Computed values

Calculations on InAl4AsPSb3 (space group Cm, no. 8) with MACE-MPA-0 (machine-learned potential) yield a formation enthalpy of -0.25 eV per atom.
With r2SCAN+SOC, we obtain for Ta8Sn (space group I4/mmm) (remark: doubtful: it includes the strain energy of another functional's geometry) a formation enthalpy of -0.01 eV per atom.